| Formula | Space group | Functional | Modulus of rigidity [GPa] | Modulus of elasticity [GPa] | Lateral contraction ratio ν | Mass per unit volume [g cm⁻³] | Inverse volume compressibility [GPa] | Universal anisotropy factor A_U |
|---|---|---|---|---|---|---|---|---|
| monoclinic Cu₂RhSc₈ | C2/m | r2SCAN meta-GGA | 36.3 | 94.4 | 0.30 | 4.39 | 78.8 | 0.51 |